Simulation summary

Within DFT (PBEsol), CuAl$_{4}$ (Ccce) is found to have a unit cell volume of 330.7 Å³ and a number of atoms in the cell of 20.

RbGaBiH (P3m1) was studied in MACE-MPA-0 (machine-learned potential), where its unit cell volume equals 113.4 Å³ and its number of formula units Z equals 1.

Within MACE-MPA-0 (machine-learned potential), La$_{2}$Co$_{2}$Al (Immm) (remark: doubtful: it relaxed to a cell whose proportions differ from the given one's by over 8%) is found to have a unit cell volume of 205.9 Å³, a number of formula units Z of 2 and a volume per atom of 20.59 Å³.

Within DFT (r2SCAN), calcium disulphide (CaS$_{2}$) (Pa-3) is found to have a unit cell volume of 292.0 Å³ and a number of formula units Z of 4.

Within r²SCAN+U, Tl$_{2}$Ra$_{2}$Cu$_{2}$HgO$_{8}$ (I4mm) is found to have a unit cell volume (Z = 2) of 453.3 Å³.

Ta$_{4}$NbTe$_{4}$ (I4/m) was studied in DFT (PBEsol), where its unit cell volume equals 379.0 Å³ and its number of atoms in the cell equals 18.

Within DFT (PBEsol), Li$_{2}$BeSn (F-43m) is found to have a unit cell volume of 231.6 Å³ and a number of formula units Z of 4.

Ag$_{2}$CuAl$_{3}$ (P4/mmm) was studied in optB88-vdW, where its unit cell volume equals 96.67 Å³ and its number of atoms in the cell equals 6.

Within DFT (r2SCAN), Zn$_{4}$CoSn$_{3}$P$_{16}$O$_{48}$ (P1) is found to have a unit cell volume (72 atoms) of 936.0 Å³.

ordered W$_{0.5}$Mo$_{0.5}$S$_{0.5}$Te$_{1.5}$ (P3m1) was studied in rev-vdW-DF2, where its unit cell volume (6 atoms) equals 144.2 Å³ and its volume per atom equals 24.04 Å³.

Within PET-MAD-S 1.6 (machine-learned potential), Si$_{2}$AsP (Amm2) is found to have a unit cell volume of 410.7 Å³ and a number of formula units Z of 6.

Within r²SCAN+rVV10, RaBi$_{2}$O$_{4}$ (C2/m) is found to have a unit cell volume (Z = 4) of 547.7 Å³.

Within DFT (PBE), Be$_{2}$B$_{2}$O$_{5}$ (C2/c) is found to have a unit cell volume (Z = 4) of 360.0 Å³.

BaSc$_{2}$Bi$_{2}$O (P4/mmm) was studied in DFT (r2SCAN), where its unit cell volume equals 157.3 Å³ and its number of atoms in the cell equals 6.

Within r²SCAN+U, La$_{3}$CdFe$_{4}$O$_{12}$ (Pm) is found to have a unit cell volume of 236.8 Å³ and a number of atoms in the cell of 20.

Within DFT-LDA, Cs2AgYCl6 (Fm-3m) is found to have a unit cell volume of 1122 Å³, a number of atoms in the cell of 40 and a volume per atom of 28.05 Å³.

Na3Sn2ClF6 (R-3c) was studied in hybrid DFT (HSE06), where its unit cell volume (hexagonal axes, 72 atoms) equals 1282 Å³ and its volume per atom equals 17.80 Å³.

Fe (Fm-3m) was studied in PET-OMat-S (machine-learned potential), where its unit cell volume equals 41.32 Å³ and its number of atoms in the cell equals 4.

Ta$_{2}$MoWN$_{4}$ (Amm2) was studied in PET-OMat-S (machine-learned potential), where its unit cell volume equals 169.9 Å³ and its number of formula units Z equals 2.

Within r²SCAN+rVV10, Mo$_{2}$RhS$_{2}$Se$_{4}$ (P3m1) is found to have a unit cell volume (Z = 1) of 184.4 Å³ and a volume per atom of 20.49 Å³.

ScMnSi (Pnma) was studied in DFT (r2SCAN), where its unit cell volume equals 198.4 Å³ and its number of formula units Z equals 4.

inverse perovskite Ca$_{3}$SnO was studied in DFT (r2SCAN), where its unit cell volume equals 111.8 Å³, its number of atoms in the cell equals 5 and its volume per atom equals 22.35 Å³.

AlBN$_{2}$ (P3m1) was studied in DFT-LDA, where its unit cell volume (4 atoms) equals 32.10 Å³ and its volume per atom equals 8.024 Å³.

Fr$_{3}$Cu$_{2}$AgSb$_{2}$ (C2/m) was studied in N12, where its unit cell volume equals 584.1 Å³ and its number of formula units Z equals 2.